With DFT-r2SCAN, we obtain for C2 Ca1 O6 Sr1 (space group C2/c, No. 15) a ΔE_f of -2.43 eV/atom.
Calculations on YAgF4 (space group P4/mmm) with DFT-r2SCAN yield a ΔE_f of -3.34 eV/atom.
Calculations on Bi2 Ni1 Y5 (space group Pnma, No. 62) with r²SCAN+rVV10 yield a ΔE_f of -0.71 eV/atom.
Calculations on Sc5RhCu4 (space group P4/mmm) with TM (remark: doubtful: it includes the strain energy of another functional's geometry) yield a ΔE_f of -0.36 eV/atom.